Simulation summary

crystal, symmetry, system, functional, remark, result, observed
Ru, -, "Co substitutional, 6.25% Co", GGA-PBE, -, density of electronic states g(E) within roughly 0.4 eV on either side of the Fermi level 0.926 states/eV per atom, -
Ti2PtNiSi2, Pmn2_1, "neutral Ni-on-Si antisite (next to 1 Ni, 3 Pt and 5 Ti), 24-atom cell", GGA-PBEsol, -, density of electronic states g(E) within roughly 0.4 eV on either side of the Fermi level 0.653 states/eV per atom, -
TiTa2Nb3N6, P3m1, "Cl incorporated on the N sublattice (site 5 of 6), 4.17% Cl", r²SCAN, -, density of electronic states g(E) within roughly 0.4 eV on either side of the Fermi level 0.214 states/eV per atom, -
Ta2NbSb, Ama2, -, WC, -, density of electronic states g(E) within roughly 0.4 eV on either side of the Fermi level 0.506 states/eV per atom, -
Ta2N, P-3m1, -, PW91, -, density of electronic states g(E) within roughly 0.4 eV on either side of the Fermi level 0.400 states/eV per atom, -
TiN, -, -, GGA-PBEsol, -, density of electronic states g(E) within roughly 0.4 eV on either side of the Fermi level 0.398 states/eV per atom; Voigt–Reuss–Hill shear modulus 198.6 GPa; E_VRH 488.2 GPa; elastic stiffness constant C11 634.8 GPa; elastic stiffness constant C12 133.2 GPa; elastic stiffness constant C44 169.8 GPa, "shear modulus = 176.2 GPa, Young's modulus = 440 GPa, C11 = 625 GPa (cubic), C12 = 165 GPa (cubic), C44 = 163 GPa (cubic)"
ScCo2Si2, I4/mmm, -, LDA, -, density of electronic states g(E) within roughly 0.4 eV on either side of the Fermi level 0.520 states/eV per atom, -
Hf3ZrNi7Ge6, R-3m, -, GGA-PBEsol, -, density of electronic states g(E) within roughly 0.4 eV on either side of the Fermi level 0.743 states/eV per atom, -
Mo, -, -, SCAN, -, density of electronic states g(E) within roughly 0.4 eV on either side of the Fermi level 0.581 states/eV per atom, -
TaAl2B6, R-3m, -, GGA-PBE, -, density of electronic states g(E) within roughly 0.4 eV on either side of the Fermi level 0.157 states/eV per atom, -
RuPd, P4/mmm, -, rSCAN, -, density of electronic states g(E) within roughly 0.4 eV on either side of the Fermi level 1.329 states/eV per atom, -
W3TiS2Se6, Pm, -, GGA-PBE, -, density of electronic states g(E) within roughly 0.4 eV on either side of the Fermi level 0.322 states/eV per atom, -
NbW2MoSe8, P3m1, "P incorporated on the Se sublattice (site 4 of 8), 1 in 24", PBE+D3(BJ), doubtful, density of electronic states g(E) within roughly 0.4 eV on either side of the Fermi level 0.301 states/eV per atom, -
CuRh2Se4, I41/amd, "neutral Se interstitial, 28-atom cell", LDA, -, density of electronic states g(E) within roughly 0.4 eV on either side of the Fermi level 0.420 states/eV per atom, -
hcp Cu, -, under -1.2% of biaxial strain in the (0001) plane, GGA-PBE, doubtful, density of electronic states g(E) within roughly 0.4 eV on either side of the Fermi level 0.304 states/eV per atom, -
WVS4, P-6m2, -, r²SCAN, -, density of electronic states g(E) within roughly 0.4 eV on either side of the Fermi level 0.159 states/eV per atom; spin polarization near EF -37.63 %; largest atomic spin magnetic moment 0.843 μB, -
Mo2PtAg, Pmm2, -, GGA-PBEsol, -, density of electronic states g(E) within roughly 0.4 eV on either side of the Fermi level 0.694 states/eV per atom, -
OsSe2, Pa-3, -, GGA-PBE, doubtful, density of electronic states g(E) within roughly 0.4 eV on either side of the Fermi level 0.086 states/eV per atom, -
Ni2Si, Fm-3m, -, GGA-PBE, doubtful, density of electronic states g(E) within roughly 0.4 eV on either side of the Fermi level 0.551 states/eV per atom, -
AlCu, P4/mmm, -, GGA-PBEsol, -, density of electronic states g(E) within roughly 0.4 eV on either side of the Fermi level 0.308 states/eV per atom; maximum zone-centre vibrational frequency of the computational cell 333.2 cm-1, -
ZrTaC2, P4/nmm, 2 + 2 superlattice, GGA-PBEsol, -, density of electronic states g(E) within roughly 0.4 eV on either side of the Fermi level 0.261 states/eV per atom, -
HfTiBN, R3m, -, GGA-PBE, -, density of electronic states g(E) within roughly 0.4 eV on either side of the Fermi level 0.254 states/eV per atom, -
TiIn3N4, Pm-3m, -, GGA-PBE, -, density of electronic states g(E) within roughly 0.4 eV on either side of the Fermi level 0.303 states/eV per atom; spin polarization near EF 82.51 %; largest atomic spin magnetic moment 1.128 μB, -
C14 YOs2, -, -1.5% biaxial strain in the (0001) plane, r²SCAN, -, density of electronic states g(E) within roughly 0.4 eV on either side of the Fermi level 0.774 states/eV per atom; average in-plane stress (tensile positive) -5.888 GPa, -
L12 Ni3Fe, Pm-3m, "neutral Ni vacancy, 32-atom cell", LDA, doubtful, density of electronic states g(E) within roughly 0.4 eV on either side of the Fermi level 0.966 states/eV per atom, -
Ta2WMoSe8, Pmm2, +3.6% biaxial strain in the (010) plane, r2SCAN+rVV10, doubtful, density of electronic states g(E) within roughly 0.4 eV on either side of the Fermi level 0.421 states/eV per atom, -
Hf2MoSiC4, P3m1, "Sb incorporated on the Hf sublattice (site 1 of 2), 1 in 8", r²SCAN, doubtful, density of electronic states g(E) within roughly 0.4 eV on either side of the Fermi level 0.407 states/eV per atom, -
AuAgZn2, Fm-3m, "neutral Ag-site vacancy, 32-atom cell", GGA-PBEsol, -, density of electronic states g(E) within roughly 0.4 eV on either side of the Fermi level 0.268 states/eV per atom, -
SnTe2, I4_1/amd, "neutral Cu interstitial, 24-atom cell", GGA-PBEsol, -, density of electronic states g(E) within roughly 0.4 eV on either side of the Fermi level 0.608 states/eV per atom, -
Sn, Cmce, -, GGA-PBE, -, density of electronic states g(E) within roughly 0.4 eV on either side of the Fermi level 0.509 states/eV per atom, -
pyrite-type FeSe2, -, -, GGA-PBEsol, doubtful, density of electronic states g(E) within roughly 0.4 eV on either side of the Fermi level 0.181 states/eV per atom, -
WC-type TaC, -, "Mo incorporated on the Ta sublattice, 1 in 18", r²SCAN, -, density of electronic states g(E) within roughly 0.4 eV on either side of the Fermi level 0.677 states/eV per atom, -